Simulation summary

Within r2SCAN meta-GGA, Al2PdZr (#62) is found to have a magnitude of the Pd quadrupole coupling constant of 35.5 MHz and a position of the highest-frequency peak in the palladium NQR spectrum of 10.5 MHz.
Within r2SCAN meta-GGA, CuNi2La (#160) is found to have a magnitude of the Cu quadrupole coupling constant of 44.7 MHz and a position of the highest-frequency peak in the copper NQR spectrum of 22.4 MHz.